## Sc2PdAg [P4/mmm]
DFT (r2SCAN) results
specific surface energy of the easiest face in its most favourable termination: 1.30 J m-2
work function Φ for the most stable facet and termination: 4.06 eV

## BaZr4Tc3Sb [I4/mmm]
DFT (r2SCAN) results
specific surface energy of the easiest face in its most favourable termination: 0.23 J m-2
work function Φ for the most stable facet and termination: 1.89 eV